HSE run on orthorhombic calcium titanate finished: calculated largest spacing between adjacent energy levels near the Fermi level = 3.946 eV, calculated E_LUMO − E_HOMO = 3.946 eV [measured: band gap = 3.49 eV]
r²SCAN run on potassium tetratitanate (K2Ti4O9) (C2/m, #12) finished: formation enthalpy = -3.12 eV atom⁻¹